DFT results

compound & system & theory & ion-clamped dielectric constant (E$_g$ increased to the HSE06 value) & static dielectric constant with the band gap corrected to the HSE06 value \\
\hline
kotoite-type cadmium orthoborate & carriers: electrons & PBEsol, with the gap widened to HSE06's & 3.4 & 10.1 \\